Task: estimate the r²SCAN result for rhombohedral CsLaO2 (No. 166).
Answer: minimum optical phonon frequency ω_min at the Γ point (imaginary modes negative) 45.16 1/cm, mean κ_lat (T = 300 K) 3.827 W m-1 K-1, κL (⊥ c, 300 K) 4.535 W m-1 K-1, phonon thermal conductivity along the c-axis at room temperature 2.412 W m-1 K-1 and isotopically pure lattice thermal conductivity κ_pure at room temperature, averaged over x, y and z 3.827 W m-1 K-1

Task: estimate the r²SCAN result for orthorhombic MgTiN2 (No. 62).
Answer: avg. Bader charge (Mg) 1.71 e, avg. Bader charge (Ti) 2.05 e and avg. Bader charge (N) -1.88 e

Q: What does r²SCAN give for tetragonal Li2BeSi3 (No. 122)?
A: The volumetric mass density is 2.00 g/cc and the atomisation energy per atom is 3.54 eV per atom.

Task: estimate the r²SCAN result for a neutral P vacancy defect (VP) (site 1 of 4) in monoclinic Ga3Al5N4P4 (No. 6) (relative to the pure elements, supercell of 32 atoms).
Answer: energy of formation 3.00 eV